Computed values

According to DFT-r2SCAN, the (211) surface of WAl31 in Pm-3m has a surface energy per unit area of 1.11 J/m2.
According to DFT-r2SCAN, a (001) slab of ScIrAl2 in Cmcm (10.5 Å thick) has a surface energy per unit area of 1.69 J/m2.
At the DFT-r2SCAN level, a (10-14) slab of GdCuZn2Cr8S16 in R3m (remark: may be polar) shows a surface energy per unit area of 0.67 J/m2.
According to DFT-PBEsol, a (010) slab of V9InSn2 in Cmcm has a surface energy per unit area of 1.75 J/m2.
At the r²SCAN+rVV10 level, a (0001) slab of RbTmS2 in R-3m (outermost layer half a plane of Rb, subsurface S) (remark: The ionisation energy lies outside the usual range, so it may be wrong) shows a surface energy per unit area of 0.67 J/m2.
According to r²SCAN+rVV10, a (101) slab of BeGeP2 in I-42d has a surface energy per unit area of 1.32 J/m2.
According to DFT-r2SCAN, a (102) slab of Mg2ZnIn in P4/mmm (outermost layer Mg, subsurface ZnIn) has a surface energy per unit area of 0.57 J/m2.
According to r²SCAN+U, a (10-10) slab of 6H-perovskite Ba3NiRu2O9 (outermost layer half a plane of Ba2Ni2, subsurface O) has a surface energy per unit area of 0.94 J/m2.
At the DFT-r2SCAN level, a (001) slab of Ba2PdGe in P21/m shows a surface energy per unit area of 0.35 J/m2.
According to DFT-r2SCAN, the (001) surface of BaMn2As2 in I4/mmm has a surface energy per unit area of 0.63 J/m2.
At the r²SCAN+D4 level, the (01-14) surface of Li4Ag2Te3 in P-3m1 shows a surface energy per unit area of 0.39 J/m2.
At the DFT-r2SCAN level, the (0001) surface of SrAcAl in P63/mmc (remark: perhaps lowered by a distortion) shows a surface energy per unit area of 0.71 J/m2.